Calculations on VP on 4H-SiC(000-1) with DFT-r2SCAN yield an interfacial energy of 1.25 J/m². Calculations on Ni2Si on InGaP2(110) with DFT-r2SCAN yield an interfacial energy of 1.23 J/m².